r²SCAN run on Mn13Fe3 [Amm2] finished: volume of the conventional unit cell (Z = 2) = 431.4 Å³, volume per atom = 13.48 Å³
r2SCAN+rVV10 run on Na2PdS2 [Cmc21] finished: volume of the conventional unit cell = 391.4 Å³, number of formula units Z = 4, volume per atom = 19.57 Å³